| Crystal | Symmetry | Theory | Result |
|---|---|---|---|
| hexagonal YCo₃B₂ | P6/mmm, #191 | vdW-DF2 | volume of the unit cell (6 atoms) 69.12 Å³ |
| rhombohedral BaMnF₆ | R-3m, #166 | r²SCAN+U | cell volume V (hexagonal axes, 24 atoms) 330.7 Å³; volume per atom 13.78 Å³ |
| rhombohedral In₂BiSe | R-3m, #166 | DFT (r2SCAN) | unit cell volume (hexagonal axes) 334.3 Å³; number of formula units Z 3 |
| tetragonal CuSbZr₂O₆ | P4/mmm, #123 | SevenNet-0 (machine-learned potential) | unit cell volume 139.3 Å³; number of formula units Z 1; volume per atom 13.93 Å³ |
| orthorhombic InAlSb₂ | Pmmn, #59 | DFT-PBEsol | volume of the conventional unit cell 197.0 Å³; number of atoms in the cell 8; volume per atom 24.62 Å³ |
| tetragonal K₂ZnSiTe₄ | I-42m, #121 | r²SCAN+rVV10 | volume of the conventional unit cell 497.1 Å³; number of atoms in the cell 16 |
| rock-salt HfN | Fm-3m, #225 | PBE+D3 | unit cell volume 92.16 Å³; number of atoms in the cell 8 |
| tetragonal Cs₂PbCdBr₆ | P4/mmm, #123 | DFT-PBE | cell volume (Z = 1) 391.9 Å³ |